{"formula": "indium aluminum sulfide InAlS₃", "sg": "Cmc2₁, orthorhombic", "xc": "r²SCAN and r²SCAN+rVV10", "highest polar LO phonon frequency [cm-1]": 426}
{"formula": "magnesium hafnium sulfide Mg₆HfS₈", "sg": "Fm-3m, cubic", "xc": "r²SCAN", "highest polar LO phonon frequency [cm-1]": 384}
{"formula": "Ba1 S2 Se1", "sg": "P-42₁m, tetragonal", "xc": "r²SCAN and r²SCAN+rVV10", "highest polar LO phonon frequency [cm-1]": 377}
{"formula": "strontium manganese oxide Sr₄Mn₃O₁₀", "sg": "Cmce, orthorhombic", "xc": "r²SCAN+U and HSE06", "highest polar LO phonon frequency [cm-1]": 848}